First-principles data

Within r2SCAN, CsPO2N2H4 (P43212) is found to have a B/G of 1.84, a longitudinal acoustic velocity of 3.53 km s⁻¹, a S-wave velocity VS of 1.98 km s⁻¹, a mean acoustic wave velocity of 2.20 km s⁻¹, a Debye temp. of 286 K and a minimal lattice thermal conductivity (k_min) of 0.79 W/m-K.